DFT results

| Crystal | Symmetry | Functional | Result |
|---|---|---|---|
| Al₃Zn₂Ag₃ | P-1, triclinic | DFT-r2SCAN | partial DOS of Ag 4d states at EF per eV and Ag atom 0.054; partial DOS of Zn 3d states at EF per eV and Zn atom 0.009; partial DOS of Al 3p states at EF per eV and Al atom 0.27 |
| La₄Ge₃Si | Pmm2, orthorhombic | DFT-r2SCAN | partial DOS of La 5d states at EF per eV and La atom 0.67; partial DOS of La 4f states at EF per eV and La atom 0.081; partial DOS of Ge 4s states at EF per eV and Ge atom 0.026; partial DOS of Ge 4p states at EF per eV and Ge atom 0.19; partial DOS of Si 3p states at EF per eV and Si atom 0.20 |
| Sc2MgGa2 | P4/mbm | DFT-r2SCAN | partial DOS of Sc 3d states at EF per eV and Sc atom 1.02; partial DOS of Ga 4s states at EF per eV and Ga atom 0.016; partial DOS of Ga 4p states at EF per eV and Ga atom 0.40 |
| Bi₄PdRhSr₂ | Amm2, orthorhombic | r2SCAN+rVV10 | partial DOS of Sr 4d states at EF per eV and Sr atom 0.24; partial DOS of Rh 4d states at EF per eV and Rh atom 0.54; partial DOS of Pd 4d states at EF per eV and Pd atom 0.21; partial DOS of Bi 6s states at EF per eV and Bi atom 0.035; partial DOS of Bi 6p states at EF per eV and Bi atom 0.37 |
| AlNi₄La | Cmmm, orthorhombic | DFT-r2SCAN | partial DOS of La 5d states at EF per eV and La atom 0.33; partial DOS of La 4f states at EF per eV and La atom 0.037; partial DOS of Ni 3d states at EF per eV and Ni atom 0.33; partial DOS of Al 3p states at EF per eV and Al atom 0.25 |
| Zn₄Au₂Mg | P4₂/mnm, tetragonal | DFT-r2SCAN | partial DOS of Au 5d states at EF per eV and Au atom 0.036; partial DOS of Zn 3d states at EF per eV and Zn atom 0.005 |
| Cu₂TbLiP₂ | P-3m1, trigonal | DFT-r2SCAN | partial DOS of Tb 5d states at EF per eV and Tb atom 0.12; partial DOS of Cu 3d states at EF per eV and Cu atom 0.027; partial DOS of P 3p states at EF per eV and P atom 0.061 |
| La3BiTe2 | Immm | r2SCAN+rVV10 | partial DOS of La 5d states at EF per eV and La atom 0.78; partial DOS of La 4f states at EF per eV and La atom 0.18; partial DOS of Bi 6s states at EF per eV and Bi atom 0.004; partial DOS of Bi 6p states at EF per eV and Bi atom 0.11; partial DOS of Te 5s states at EF per eV and Te atom 0.003; partial DOS of Te 5p states at EF per eV and Te atom 0.061 |
| InCu₂Ti₂ | P4/mbm, tetragonal | DFT-r2SCAN | partial DOS of Ti 3d states at EF per eV and Ti atom 0.44; partial DOS of Cu 3d states at EF per eV and Cu atom 0.046; partial DOS of In 5s states at EF per eV and In atom 0.015; partial DOS of In 5p states at EF per eV and In atom 0.081 |
| BiPd₄BaP₂ | P4/mmm, tetragonal | DFT-r2SCAN | partial DOS of Ba 5d states at EF per eV and Ba atom 0.35; partial DOS of Pd 4d states at EF per eV and Pd atom 0.45; partial DOS of Bi 6s states at EF per eV and Bi atom 0.031; partial DOS of Bi 6p states at EF per eV and Bi atom 0.59; partial DOS of P 3p states at EF per eV and P atom 0.65 |
| Pd₂Ca₆Si | P-62m, hexagonal | DFT-r2SCAN | partial DOS of Ca 3d states at EF per eV and Ca atom 0.44; partial DOS of Pd 4d states at EF per eV and Pd atom 0.078; partial DOS of Si 3p states at EF per eV and Si atom 0.43 |
| MnNb₂Ti₄ | C2/m, monoclinic | DFT-r2SCAN | partial DOS of Ti 3d states at EF per eV and Ti atom 1.13; partial DOS of Nb 4d states at EF per eV and Nb atom 0.79; partial DOS of Mn 3d states at EF per eV and Mn atom 0.52 |
| PtIrWV | Pmmm, orthorhombic | DFT-r2SCAN | partial DOS of V 3d states at EF per eV and V atom 0.80; partial DOS of W 5d states at EF per eV and W atom 0.56; partial DOS of Ir 5d states at EF per eV and Ir atom 0.26; partial DOS of Pt 5d states at EF per eV and Pt atom 0.19 |
| Ga₃Co₂Ba | Cmcm, orthorhombic | DFT-r2SCAN | partial DOS of Ba 5d states at EF per eV and Ba atom 0.44; partial DOS of Co 3d states at EF per eV and Co atom 0.78; partial DOS of Ga 4s states at EF per eV and Ga atom 0.022; partial DOS of Ga 4p states at EF per eV and Ga atom 0.28 |
| AlPd₃Y₂ | P6₃/mmc, hexagonal | DFT-r2SCAN | partial DOS of Y 4d states at EF per eV and Y atom 0.71; partial DOS of Pd 4d states at EF per eV and Pd atom 0.24; partial DOS of Al 3p states at EF per eV and Al atom 0.87 |
| InAu₃Mg | P2₁/m, monoclinic | DFT-r2SCAN | partial DOS of Au 5d states at EF per eV and Au atom 0.063; partial DOS of In 5s states at EF per eV and In atom 0.11; partial DOS of In 5p states at EF per eV and In atom 0.45 |